Computed values

[HSE03] NbMo3 (No. 71): electronic DOS in a window of about ±0.2 eV centered on the Fermi energy = 0.390 states/eV per atom, mean Fermi velocity ⟨vF⟩ = 8.301 10⁵ m/s
[DFT-PBEsol] CuRh2Pt (No. 139), using the IrRh2Pt cell parameters: electronic DOS in a window of about ±0.2 eV centered on the Fermi energy = 1.127 states/eV per atom, mean Fermi velocity ⟨vF⟩ = 2.641 10⁵ m/s, directionally averaged bare plasma frequency = 4.366 eV, Drude plasma frequency for light polarized in the basal plane = 4.906 eV, c-axis Drude plasma frequency = 3.008 eV, ρ × λ (directional average) = 9.736 10⁻¹⁶ Ω m²
[DFT-PBEsol] MnNbAl (P63/mmc) (remark: doubtful): electronic DOS in a window of about ±0.2 eV centered on the Fermi energy = 0.724 states/eV per atom
[DFT-HSE06] La2Ru2PbSi (P4mm): electronic DOS in a window of about ±0.2 eV centered on the Fermi energy = 0.700 states/eV per atom
[rev-vdW-DF2] YCoRuGe2 (I-4m2): electronic DOS in a window of about ±0.2 eV centered on the Fermi energy = 0.433 states/eV per atom
[r2SCAN+SOC] Sc5Ru4Au (No. 123), (110) surface plane, 9.1 Å thick film: electronic DOS in a window of about ±0.2 eV centered on the Fermi energy = 0.768 states/eV per atom
[DFT-r2SCAN] SnSi7C2 (No. 8): electronic DOS in a window of about ±0.2 eV centered on the Fermi energy = 0.029 states/eV per atom
[PBEsol+D3(BJ)] CdGeBi2 (No. 122): electronic DOS in a window of about ±0.2 eV centered on the Fermi energy = 0.140 states/eV per atom